Simulation summary

Within r2SCAN+D3(BJ), Mo1 S2 Se2 Ta1 (space group R3m, no. 160) is found to have a volume of the conventional unit cell (hexagonal axes, Z = 3) of 355.6 Å³ and a volume per atom of 19.75 Å³. Si was studied in PBE, where its unit cell volume equals 164.1 Å³ and its number of atoms in the cell equals 8. Ti2NbSn (space group Ama2) was studied in PBEsol, where its conventional cell volume equals 282.0 Å³ and its number of atoms in the cell equals 16. Within r2SCAN+U, O2 V1 (space group I4/m, no. 87) is found to have a volume of the conventional unit cell of 288.7 Å³ and a number of formula units Z of 8. Within r2SCAN, Ba1 Cu1 Ge2 Si1 Sr1 (space group Fmmm, no. 69) is found to have a cell volume of 1194 Å³, a number of atoms in the cell of 48 and a volume per atom of 24.88 Å³. Ge1 O6 Si1 Sn1 (space group P2, no. 3) was studied in SevenNet-0 (machine-learned potential), where its cell volume V equals 158.4 Å³ and its number of atoms in the cell equals 9. As1 Bi1 F2 Sr2 Zn2 (space group Imma, no. 74) was studied in r2SCAN, where its conventional cell volume equals 673.6 Å³ and its number of formula units Z equals 4. Within r2SCAN, Br1 La1 O1 (space group P4/nmm, no. 129) is found to have a unit cell volume (6 atoms) of 131.2 Å³ and a volume per atom of 21.87 Å³.